DFT results

Task: estimate the r²SCAN result for Pd6Au5Sb in Immm.
Answer: unscreened plasma energy of free electrons 5.05 eV, least unscreened plasma energy over polarisations 4.69 eV, plasmonic quality −ε1/ε2 at 633 nm 0.51, sunlight absorbed by an opaque piece 35 %, daylight through a 10 nm film 29 % and width of hyperbolic range 0.00 eV

Task: estimate the r²SCAN result for LaPdAl in Pbcm.
Answer: unscreened plasma energy of free electrons 2.99 eV, least unscreened plasma energy over polarisations 2.58 eV, lowest plasmon 12.29 eV, plasmonic quality −ε1/ε2 at 633 nm 0.34, sunlight absorbed by an opaque piece 39 % and daylight through a 10 nm film 28 %

Task: estimate the r²SCAN result for Sr₂PdZn₇ in P-4m2.
Answer: unscreened plasma energy of free electrons 5.36 eV, least unscreened plasma energy over polarisations 4.34 eV, lowest plasmon 10.68 eV, plasmonic quality −ε1/ε2 at 633 nm 1.3, sunlight absorbed by an opaque piece 25 % and daylight through a 10 nm film 35 %

Q: What does r²SCAN give for Mg₂Pd₅P in Pbam?
A: The unscreened plasma energy of free electrons is 3.53 eV, the least unscreened plasma energy over polarisations is 3.03 eV, the lowest plasmon is 16.18 eV, the plasmonic quality −ε1/ε2 at 633 nm is 0.22, the sunlight absorbed by an opaque piece is 40 % and the daylight through a 10 nm film is 22 %.

Q: What does r²SCAN give for V6PtGa in Pm-3?
A: The unscreened plasma energy of free electrons is 2.49 eV, the lowest plasmon is 17.89 eV, the plasmonic quality −ε1/ε2 at 633 nm is 0.19, the sunlight absorbed by an opaque piece is 35 %, the daylight through a 10 nm film is 14 % and the mean interband ε2 from 800 to 2500 nm is 57.

Q: What does r²SCAN give for ordered Hf₀.₅Ti₀.₅Ag₂ in P4/mmm?
A: The unscreened plasma energy of free electrons is 2.86 eV, the least unscreened plasma energy over polarisations is 2.22 eV, the lowest plasmon is 10.68 eV, the sunlight absorbed by an opaque piece is 47 %, the daylight through a 10 nm film is 26 % and the width of hyperbolic range is 0.00 eV.

Q: What does r²SCAN give for Sc5ZrPd4 in P4/mmm?
A: The unscreened plasma energy of free electrons is 4.79 eV, the least unscreened plasma energy over polarisations is 3.06 eV, the lowest plasmon is 11.30 eV, the plasmonic quality −ε1/ε2 at 633 nm is 0.66, the sunlight absorbed by an opaque piece is 37 % and the daylight through a 10 nm film is 45 %.

Task: estimate the r²SCAN result for Pd5Te7 in C2/m.
Answer: unscreened plasma energy of free electrons 3.34 eV, least unscreened plasma energy over polarisations 2.84 eV, lowest plasmon 17.03 eV, plasmonic quality −ε1/ε2 at 633 nm 0.75, sunlight absorbed by an opaque piece 31 % and daylight through a 10 nm film 26 %

Q: What does r²SCAN give for Zr₅Pt in P4/mmm?
A: The unscreened plasma energy of free electrons is 4.50 eV, the least unscreened plasma energy over polarisations is 3.35 eV, the lowest plasmon is 15.84 eV, the plasmonic quality −ε1/ε2 at 633 nm is 0.33, the sunlight absorbed by an opaque piece is 36 % and the daylight through a 10 nm film is 23 %.

Task: estimate the r²SCAN result for Ba₂Pt₃AgGa₄ in P-4m2.
Answer: unscreened plasma energy of free electrons 3.99 eV, least unscreened plasma energy over polarisations 2.61 eV, lowest plasmon 11.62 eV, plasmonic quality −ε1/ε2 at 633 nm 0.47, sunlight absorbed by an opaque piece 36 % and daylight through a 10 nm film 30 %

Task: estimate the r²SCAN result for Hf4Ti3Nb in Pmm2.
Answer: unscreened plasma energy of free electrons 2.69 eV, least unscreened plasma energy over polarisations 2.42 eV, lowest plasmon 8.28 eV, plasmonic quality −ε1/ε2 at 633 nm 0.09, sunlight absorbed by an opaque piece 39 % and daylight through a 10 nm film 17 %

Q: What does r²SCAN give for Sr₂Au₂Ga₃ in C2/m?
A: The unscreened plasma energy of free electrons is 3.86 eV, the least unscreened plasma energy over polarisations is 2.21 eV, the lowest plasmon is 11.68 eV, the plasmonic quality −ε1/ε2 at 633 nm is 0.56, the sunlight absorbed by an opaque piece is 40 % and the daylight through a 10 nm film is 38 %.

Task: estimate the r²SCAN result for Ti5RuPd4 in P4/mmm.
Answer: unscreened plasma energy of free electrons 3.77 eV, least unscreened plasma energy over polarisations 1.98 eV, lowest plasmon 11.12 eV, sunlight absorbed by an opaque piece 41 %, daylight through a 10 nm film 28 % and width of hyperbolic range 0.00 eV

Q: What does r²SCAN give for MgAg₃Au₄ in I4/mmm?
A: The unscreened plasma energy of free electrons is 8.05 eV, the least unscreened plasma energy over polarisations is 7.50 eV, the plasmonic quality −ε1/ε2 at 633 nm is 2.6, the sunlight absorbed by an opaque piece is 18 %, the daylight through a 10 nm film is 46 % and the width of hyperbolic range is 0.00 eV.

Q: What does r²SCAN give for Sr2CuAu3Sn4 in P-4m2?
A: The unscreened plasma energy of free electrons is 5.26 eV, the least unscreened plasma energy over polarisations is 4.72 eV, the lowest plasmon is 11.97 eV, the plasmonic quality −ε1/ε2 at 633 nm is 0.32, the sunlight absorbed by an opaque piece is 39 % and the daylight through a 10 nm film is 36 %.

Task: estimate the r²SCAN result for SrPd₃Au₉ in C2/m.
Answer: unscreened plasma energy of free electrons 4.76 eV, least unscreened plasma energy over polarisations 4.16 eV, plasmonic quality −ε1/ε2 at 633 nm 0.32, sunlight absorbed by an opaque piece 38 %, daylight through a 10 nm film 32 % and width of hyperbolic range 0.00 eV

Task: estimate the r²SCAN result for La₃Rh₂Zn₂Si₄ in Immm.
Answer: unscreened plasma energy of free electrons 3.46 eV, least unscreened plasma energy over polarisations 3.02 eV, lowest plasmon 14.14 eV, sunlight absorbed by an opaque piece 46 %, daylight through a 10 nm film 24 % and width of hyperbolic range 0.00 eV

Q: What does r²SCAN give for Cr₃Al in Pm-3n?
A: The unscreened plasma energy of free electrons is 1.77 eV, the lowest plasmon is 17.59 eV, the sunlight absorbed by an opaque piece is 51 %, the daylight through a 10 nm film is 22 % and the mean interband ε2 from 800 to 2500 nm is 25.

Task: estimate the r²SCAN result for WMo₅ in Cmmm.
Answer: unscreened plasma energy of free electrons 7.82 eV, least unscreened plasma energy over polarisations 7.64 eV, lowest plasmon 11.08 eV, sunlight absorbed by an opaque piece 34 %, daylight through a 10 nm film 14 % and width of hyperbolic range 0.00 eV

Q: What does r²SCAN give for HfTi2NiCu2Al3 in Amm2?
A: The unscreened plasma energy of free electrons is 2.42 eV, the least unscreened plasma energy over polarisations is 1.67 eV, the lowest plasmon is 16.39 eV, the plasmonic quality −ε1/ε2 at 633 nm is 0.03, the sunlight absorbed by an opaque piece is 43 % and the daylight through a 10 nm film is 23 %.

Q: What does r²SCAN give for Ti₆As₂O in C2/m?
A: The unscreened plasma energy of free electrons is 2.69 eV, the least unscreened plasma energy over polarisations is 1.98 eV, the lowest plasmon is 18.70 eV, the plasmonic quality −ε1/ε2 at 633 nm is 0.02, the sunlight absorbed by an opaque piece is 44 % and the daylight through a 10 nm film is 22 %.

Q: What does r²SCAN give for HoCu₄Ag in F-43m?
A: The unscreened plasma energy of free electrons is 3.72 eV, the lowest plasmon is 10.24 eV, the plasmonic quality −ε1/ε2 at 633 nm is 0.08, the sunlight absorbed by an opaque piece is 36 %, the daylight through a 10 nm film is 24 % and the mean interband ε2 from 800 to 2500 nm is 37.

Q: What does r²SCAN give for Zr₂Pd₂Al in P4/mbm?
A: The unscreened plasma energy of free electrons is 3.73 eV, the least unscreened plasma energy over polarisations is 2.75 eV, the lowest plasmon is 14.40 eV, the sunlight absorbed by an opaque piece is 41 %, the daylight through a 10 nm film is 20 % and the width of hyperbolic range is 0.00 eV.

Task: estimate the r²SCAN result for HfZrSb in P4/nmm.
Answer: unscreened plasma energy of free electrons 4.04 eV, least unscreened plasma energy over polarisations 2.49 eV, lowest plasmon 17.65 eV, sunlight absorbed by an opaque piece 45 %, daylight through a 10 nm film 24 % and width of hyperbolic range 0.00 eV

Task: estimate the r²SCAN result for EuGaGe in P6₃/mmc.
Answer: unscreened plasma energy of free electrons 2.17 eV, lowest plasmon 13.32 eV, sunlight absorbed by an opaque piece 52 %, daylight through a 10 nm film 24 % and mean interband ε2 from 800 to 2500 nm 21

Task: estimate the r²SCAN result for Zr₄RhIr₂ in R-3m.
Answer: unscreened plasma energy of free electrons 4.62 eV, least unscreened plasma energy over polarisations 4.52 eV, lowest plasmon 12.96 eV, plasmonic quality −ε1/ε2 at 633 nm 0.06, sunlight absorbed by an opaque piece 46 % and daylight through a 10 nm film 32 %

Q: What does r2SCAN+rVV10 give for Sb₃As₂ in R-3m?
A: The unscreened plasma energy of free electrons is 10.37 eV, the lowest plasmon is 5.65 eV, the plasmonic quality −ε1/ε2 at 633 nm is 3.9, the sunlight absorbed by an opaque piece is 8 %, the daylight through a 10 nm film is 15 % and the width of hyperbolic range is 0.00 eV.

Task: estimate the r²SCAN result for Zr2Rh2Cu2InAl in P-4m2.
Answer: unscreened plasma energy of free electrons 3.85 eV, lowest plasmon 14.38 eV, sunlight absorbed by an opaque piece 48 %, daylight through a 10 nm film 27 %, width of hyperbolic range 0.00 eV and mean interband ε2 from 800 to 2500 nm 24

Task: estimate the r²SCAN result for LaMgIr₂Ge₂ in P-3m1.
Answer: unscreened plasma energy of free electrons 5.22 eV, least unscreened plasma energy over polarisations 2.82 eV, lowest plasmon 15.52 eV, sunlight absorbed by an opaque piece 42 %, daylight through a 10 nm film 29 % and width of hyperbolic range 0.20 eV

Task: estimate the r²SCAN result for Ca₃Pd in Cmcm.
Answer: unscreened plasma energy of free electrons 2.87 eV, least unscreened plasma energy over polarisations 2.33 eV, lowest plasmon 9.19 eV, plasmonic quality −ε1/ε2 at 633 nm 1.4, sunlight absorbed by an opaque piece 31 % and daylight through a 10 nm film 56 %

Q: What does r²SCAN give for Hf₄RhGa₃ in Pmm2?
A: The unscreened plasma energy of free electrons is 3.44 eV, the least unscreened plasma energy over polarisations is 2.12 eV, the lowest plasmon is 15.64 eV, the plasmonic quality −ε1/ε2 at 633 nm is 0.14, the sunlight absorbed by an opaque piece is 42 % and the daylight through a 10 nm film is 30 %.

Q: What does r²SCAN give for La₂Ga₂Al in P4/mbm?
A: The unscreened plasma energy of free electrons is 2.97 eV, the least unscreened plasma energy over polarisations is 2.89 eV, the lowest plasmon is 12.59 eV, the plasmonic quality −ε1/ε2 at 633 nm is 0.09, the sunlight absorbed by an opaque piece is 41 % and the daylight through a 10 nm film is 19 %.